Formula; Space group; Functional; Longest Hf–neighbour distance in the first coordination sphere [angstrom]
orthorhombic Hf6Co4Cu5Au; Amm2; r²SCAN; 2.596